Computed values

* YSnBi [Cmcm]: r2SCAN+rVV10 energy above hull 62 meV/atom, cohesive energy 4.15 eV/atom, states at Fermi level 0.33 per eV per atom, unenhanced Sommerfeld coefficient 2.34 mJ/(mol K²), density 8.29 g/cm³, formation energy with spin-orbit coupling -0.687 eV/atom
* V2CO [I4_1/amd], same cell size and shape as Ti2CO: PBEsol+DMFT electronic heat capacity coefficient γ 21.160 mJ/(mol K²)
* RuNb2O6 [Pbcn]: PET-MAD, harmonic, at constant volume, on a structure that the potential relaxed and DFT didn't harmonic heat capacity at 298 K by a learned potential 171.9 J/(mol K)
* Ti2ZrMoSe7Te [Pm]: PBEsol+DMFT electronic heat capacity coefficient γ 18.32 mJ/(mol K²)
* δ′-strontium metasilicate (SrSiO3): r2SCAN, harmonic, at constant volume harmonic heat capacity at 298 K by r2SCAN 87.0 J/(mol K); vs experimental value: SrSiO3 (C2/c): heat capacity = 88.5 J/(mol K) (298 K)
* RhIr [R-3m]: r2SCAN energy above hull 2 meV/atom, cohesive energy 6.31 eV/atom, states at Fermi level 1.06 per eV per atom, unenhanced Sommerfeld coefficient 5.02 mJ/(mol K²), density 17.56 g/cm³, formation energy with spin-orbit coupling -0.035 eV/atom
* Zr2VRh5 [Pbam]: r2SCAN energy above hull 0.0 meV/atom, cohesive energy 6.15 eV/atom, states at Fermi level 0.54 per eV per atom, unenhanced Sommerfeld coefficient 10.16 mJ/(mol K²), density 10.06 g/cm³
* ordered Zr2.5Ti2.5Sn3 [Amm2]: r2SCAN energy above hull 4 meV/atom, cohesive energy 5.02 eV/atom, states at Fermi level 0.60 per eV per atom, unenhanced Sommerfeld coefficient 11.20 mJ/(mol K²), density 7.08 g/cm³, formation energy with spin-orbit coupling -0.556 eV/atom